Computed values

Within MACE-MPA-0+D3(BJ) (machine-learned potential), GaBNAs (space group P-6m2) is found to have a volume of the conventional unit cell (4 atoms) of 59.70 Å³ and a volume per atom of 14.93 Å³.
NiAgCu5 (space group R3m, #160) was studied in r2SCAN, where its cell volume (hexagonal axes) equals 256.3 Å³ and its number of atoms in the cell equals 21.
Tl15Sr16AuBr32Cl16 (space group Cm, #8) was studied in r²SCAN+rVV10, where its conventional cell volume (160 atoms) equals 5322 Å³.
barite-type strontium sulphate was studied in PBE0, where its unit cell volume (Z = 4) equals 312.5 Å³.
Within PBEsol, MgCdZn2O4 (space group Pm) is found to have a unit-cell volume of 102.9 Å³, a number of atoms in the cell of 8 and a volume per atom of 12.86 Å³.
Within r2SCAN, IrPtSn4 (space group P4/mmm) is found to have a unit cell volume of 131.9 Å³ and a number of formula units Z of 1.
Within r²SCAN+rVV10, Tl4BrCl3 (space group Pmmm) is found to have a unit cell volume (8 atoms) of 225.5 Å³.
Within WC, zinc-blende GaAs (space group F-43m) is found to have a unit-cell volume of 185.8 Å³ and a number of formula units Z of 4.
Mg2SiTe4 (space group I-4, #82) was studied in r²SCAN+rVV10, where its unit-cell volume (Z = 2) equals 450.4 Å³.
Within PBEsol, Y2O2Te (space group I4/mmm) is found to have a unit cell volume of 186.1 Å³ and a number of atoms in the cell of 10.
Within r2SCAN, AuSb4 (space group Ccce, #68) is found to have a cell volume V of 551.7 Å³, a number of atoms in the cell of 20 and a volume per atom of 27.58 Å³.
TaMn4Al3 (space group P4/mmm, #123) was studied in PBEsol, where its unit cell volume (8 atoms) equals 102.6 Å³.
Sr2CaAg (space group P4mm, #99) was studied in r²SCAN+rVV10, where its volume of the conventional unit cell equals 153.0 Å³ and its number of atoms in the cell equals 4.
MgZnSn2Se3Te (space group Cm, #8) was studied in r2SCAN, where its volume of the conventional unit cell equals 449.0 Å³ and its number of formula units Z equals 2.
tantalum monocarbide (space group P6_3/mmc, #194) was studied in r2SCAN, where its volume of the conventional unit cell equals 266.4 Å³ and its number of formula units Z equals 12.
GeSi4C5 (space group I-4m2, #119) was studied in PBE, where its unit cell volume equals 216.3 Å³ and its number of atoms in the cell equals 20.
Ge2BiSbTe5 (space group P1, #1) was studied in r2SCAN, where its unit-cell volume (Z = 1) equals 299.7 Å³.
Within r²SCAN+U, CuFeScO4 (space group P2/m) is found to have a conventional cell volume of 158.3 Å³ and a number of formula units Z of 2.
ZrAgInSn (space group Pmmm, #47) was studied in r²SCAN+rVV10, where its unit cell volume equals 82.68 Å³, its number of atoms in the cell equals 4 and its volume per atom equals 20.67 Å³.
Ca2RuSi2 (space group C2/m, #12) was studied in r²SCAN+rVV10, where its unit cell volume equals 410.4 Å³ and its number of formula units Z equals 4.
CsGaC2O6 (space group P-1, #2) was studied in r2SCAN, where its unit cell volume equals 136.9 Å³, its number of formula units Z equals 1 and its volume per atom equals 13.69 Å³.
Within rev-vdW-DF2, WMoSeTe3 (space group P3m1, #156) is found to have a unit-cell volume of 144.6 Å³ and a number of atoms in the cell of 6.
wurtsalt ZnZrN2 was studied in r2SCAN, where its unit cell volume equals 49.12 Å³ and its number of formula units Z equals 1.
Pt3Si (space group C2/m, #12) was studied in r2SCAN, where its volume of the conventional unit cell (Z = 4) equals 238.2 Å³.
Ti3N2Cl2 (space group R-3m, #166) was studied in r2SCAN, where its volume of the unit cell (hexagonal axes, Z = 3) equals 292.3 Å³ and its volume per atom equals 13.92 Å³.
Within PBE, Zr2VZn3 (space group R-3m) is found to have a cell volume V (hexagonal axes) of 306.2 Å³, a number of formula units Z of 3 and a volume per atom of 17.01 Å³.
Within HSE06, W4PdSi5 (space group P4/mmm, #123) is found to have a unit cell volume (Z = 1) of 139.8 Å³ and a volume per atom of 13.98 Å³.
Within r²SCAN+rVV10, Cu2CdSnTe2S2 (space group Fmm2) is found to have a unit cell volume (Z = 4) of 801.9 Å³.
Within PBE, Sm5Co2Ni15Ge8 (space group Amm2, #38) is found to have a unit cell volume (60 atoms) of 909.6 Å³.
Within r2SCAN, MnCoAs (space group Pnma, #62) is found to have a unit cell volume of 159.4 Å³, a number of formula units Z of 4 and a volume per atom of 13.28 Å³.
magnesium gallium selenide (space group P-42m, #111) was studied in HSE06+D3, where its unit cell volume (Z = 1) equals 169.3 Å³.
NbPO4 (space group Cmcm, #63) was studied in r2SCAN, where its cell volume V (Z = 4) equals 270.7 Å³ and its volume per atom equals 11.28 Å³.